Simulation summary

r²SCAN predicts that NdTa3O9 [P21/m] has a volume of the conventional unit cell (Z = 2) of 334.9 Å³ and a volume per atom of 12.88 Å³.
PBEsol predicts that ZnCd₂S₂Se [#107] has a volume of the unit cell of 234.2 Å³ and a number of atoms in the cell of 12.
r²SCAN gives V₂Pd₆Cu [#69] a unit cell volume (Z = 4) of 513.4 Å³.
PET-MAD-S 1.6 (machine-learned potential) predicts that NiAl₃ [#63] has a unit cell volume (Z = 4) of 230.8 Å³.
PBE predicts that ZrSiC₂ [#160] has a cell volume (hexagonal axes) of 161.4 Å³ and a number of formula units Z of 3.
r²SCAN predicts that Na₄Y₃BiO₈ [#166] has a volume of the conventional unit cell (hexagonal axes, 48 atoms) of 675.8 Å³ and a volume per atom of 14.08 Å³.
WC gives PbSrZr₂O₆ [#65] a cell volume V (Z = 2) of 278.0 Å³ and a volume per atom of 13.90 Å³.
r²SCAN gives Al₅GaPBi₂Sb₃ [#8] a cell volume of 685.3 Å³ and a number of formula units Z of 2.